First-principles data

Within HSE06, as a correction to r2SCAN+rVV10, the (0001) surface of Y3ZrO6 (space group R-3) (remark: about 0.4 eV less on a face of like energy; the crystal distorts in a learned potential) is found to have a surface ionisation energy (IE) of the most stable crystal face calculated with HSE06 of 3.33 eV and a depth of the HSE06 conduction band minimum below the vacuum level of 2.90 eV. The (001) surface of RbLi2Bi3Se6 (space group C2/m) was studied in HSE06, as a correction to r2SCAN+rVV10 (remark: about 2.1 eV more on a face of like energy), where its surface ionisation energy (IE) of the most stable crystal face calculated with HSE06 equals 2.63 eV and its depth of the HSE06 conduction band minimum below the vacuum level equals 0.94 eV.